Calculated properties

Within r2SCAN+rVV10, the (100) surface plane of anti-Th3P4-type Tb₄Bi₃ (terminated by half a layer of Bi, with 2 Tb beneath) is found to have an avg. surface energy γ_s of 1.02 J/m^2 and an average of the principal surface stresses (mean of both faces, tension positive) of 0.7 N/m.

Within DFT (r2SCAN), Pd₂Zn₁₃ [C2/m] is found to have an interband imaginary permittivity ε″ at 3 eV of 15 and an interband imaginary permittivity ε″ at 5 eV of 4.6.

Within r2SCAN+rVV10, CsRbUSe₃ [C2/c] is found to have a ΔE_hull of 82 meV atom⁻¹, a cohesive energy of 4.10 eV/atom, a crystal density of 4.96 g/cc and a formation energy per atom including spin-orbit coupling of -1.485 eV/atom.

Zr2Pd2Au [Cmcm] was studied in DFT (r2SCAN), where its E_form equals -0.7 eV/atom.

the ZrNCl/HfNBr vdW heterojunction was studied in r2SCAN+rVV10, where its binding energy per unit area equals 13.5 meV Å⁻², its interlayer separation equals 3.37 angstrom and its interfacial dipole step ΔV equals -0.00822 eV.

Within r2SCAN+D3(BJ)-ATM+SOC, V₄ZnAlN₂ [P6̄m2] is found to have a computed electronic band gap of 0.0 eV.

Within DFT (r2SCAN), Sr3BiRhO6 [R-3c] is found to have a F_vib(50 K) of 49 meV atom⁻¹, a F_vib(100 K) of 47 meV atom⁻¹, a F_vib(200 K) of 34 meV atom⁻¹, a F_vib(298 K) of 12 meV atom⁻¹, a F_vib(600 K) of -94 meV atom⁻¹ and a F_vib(1000 K) of -293 meV atom⁻¹.

Within DFT (r2SCAN), Ca₂YZn₃ [P4/mmm] is found to have a ρλ product along the least favorable axis of 16.0 ×10⁻¹⁶ Ω m².

Cu₆Sn₅ (001)/La₂Hf₂O₇ (110) was studied in r2SCAN+rVV10, where its shortest nearest-neighbor distance across the interface equals 1.98 angstrom.

Within DFT (r2SCAN), ScNiCu₄ [F4̄3m] is found to have a lightness in the CIE L*a*b* color space of 83, an a* value of 1, a b* (CIELAB color) of 15 and a colour coordinate C* (CIELAB) of 15.

KTlO₂ [R3̄m] was studied in DFT (r2SCAN), where its E_form equals -1.2 eV/atom.

Within DFT (r2SCAN), Ni₃PtZn₄ [Pmmm] is found to have an ω_p of 6.10 eV, a r.m.s. Fermi speed of 8.03 ×10⁵ m/s, a resistivity–mean free path product (ρλ) of 11.2 ×10⁻¹⁶ Ω m², a min. plasma freq. of 5.20 eV, a max. plasma freq. of 7.53 eV and a ρλ along the most favorable axis of 7.33 ×10⁻¹⁶ Ω m².

Ti 2p3/2 in La₄Ti₃O₁₂ [R3̄] was studied in hybrid DFT (HSE06), where its BE relative to the VBM equals 454.95 eV.

Rb₂Pu₃O₈(SeO₃)₂ [P1̄] was studied in DFT (r2SCAN), where its ΔE_hull equals 0.0 meV atom⁻¹, its cohesive energy equals 4.86 eV/atom, its crystal density equals 5.66 g/cc and its formation energy per atom including spin-orbit coupling equals -2.234 eV/atom.

BeCrSnF6 [P1] was studied in r2SCAN+U+rVV10, where its fluorine 2p occupation number per atom equals 5.6 and its occupied F 2p band center relative to the valence band maximum equals -5.94 eV.

Within DFT (r2SCAN), SnGe [P63mc] is found to have an absorptance averaged over the solar spectrum in the opaque limit of 55 %, a luminous transmittance of a 10 nm thick film of 23 %, a bandwidth of hyperbolic dispersion of 0.00 eV and an average interband dielectric loss factor ε″ over the 800–2500 nm band of 3.8.